Computed values

Cu<sub>2</sub>ZnSnSeTe<sub>3</sub> [Cm, #8]; r²SCAN; cell volume (Z = 2): 435.4 Å³